Calculated properties

- Ba8Bi4OF2 (101) surface in I4/mmm, top layer a half-occupied layer of BaO, then Ba, from the bulk band edges: r2SCAN+rVV10 surface ionization energy 2.45 eV
- SrAl2Te4 in I422, (100) surface, 8.2 Å film: hybrid DFT (HSE06) surface ionization energy 6.16 eV
- stannite Cu2CdSnSe4 in I-42m, (001) surface: DFT (r2SCAN) surface ionization energy 5.02 eV